Within PET-OMat-S (machine-learned potential), FeCoMn4 (P21/m) (remark: doubtful: it relaxed to a cell whose proportions differ from the given one's by over 8%) is found to have a bulk modulus B0 of 124 GPa.
Hg vacancy in HgP2 (P43212) was studied in r2SCAN with HSE06 band edges (remark: further charges may be stable), where its unpaired-electron count n_unp at a net charge of 0 equals 0.00, its unpaired-electron count n_unp at a net charge of -1 equals 1 and its unpaired-electron count n_unp at a net charge of -2 equals 0.00.
Within HSE06, a substitutional Ga impurity in diamond (C) is found to have an E_ZPL (electron capture, initial charge 0) of 4.24 eV and an average phonon energy for electron capture in charge state 0 of 137 meV.
a tetragonal Zr4NO(110) slab (I41md) (5.4 Å thick film) was studied in vdW-DF3-opt2, where its workfunction equals 3.71 eV.